First-principles data

r2SCAN predicts that rhombohedral Sr5Al9 (R-3m) has a bulk modulus K of 46 GPa.